Computed values

| compound | symmetry | functional | result |
|---|---|---|---|
| CdZn3Se2Te2 | Cmm2 | PBE | volume of the unit cell 448.2 Å³; number of formula units Z 2 |
| MoMn5Ir2 | Amm2 | PBEsol | unit cell volume (Z = 2) 192.1 Å³ |
| TaIrSi | Pnma | HSE12s | unit cell volume (Z = 4) 173.9 Å³ |
| Y2PtSe4 | C2/m | r2SCAN+rVV10 | unit cell volume 331.5 Å³; number of atoms in the cell 14 |